Within r2SCAN meta-GGA, Sr2PtAg3 in Cm is found to have a width of hyperbolic range of 0.00 eV and a mean interband ε2 from 800 to 2500 nm of 21.
Within HSE06 + spin-orbit coupling, hole-type charge carriers in InAlS3 in Cmc21 is found to have a highest power factor over relaxation time (300 K) of 14 ×10¹⁰ W/(m K² s), a highest power factor over relaxation time (600 K) of 35 ×10¹⁰ W/(m K² s) and a highest power factor over relaxation time (900 K) of 53 ×10¹⁰ W/(m K² s).
K2Zn2BiSb in P-6m2 was studied in r²SCAN+rVV10, where its volume equals 31.5 Å³ per atom.
Within HSE06 hybrid DFT, Sr2La2MgRuO8 in P-1 is found to have a calculated band gap of 1.28 eV.
Within r²SCAN+rVV10 with HSE06 band edges, Cr_Zn in Zn3BeTe4 in P-43m is found to have a transition level above valence band (+1/0) of 0.19 eV, a transition level below conduction band (+1/0) of 2.59 eV, a transition level above valence band (0/-1) of 1.35 eV and a transition level below conduction band (0/-1) of 1.43 eV.
RbLiPuCl5 in C2/c was studied in r²SCAN+U, where its magnetisation equals 0.23 T.
Within optB88-vdW, Bi substituting for W (site 3 of 3) in HfW3N2 in P4mm (16.7% Bi) is found to have a density of states within about 0.4 eV of the Fermi level of 0.418 states/eV per atom.
A dilute Si impurity in Sr2IrO4 in I41/acd was studied in r2SCAN meta-GGA (remark: it replaces Ir; with a chemical potential of -0.06 eV for the replaced atom), where its heat of solution from its element equals -5.79 eV.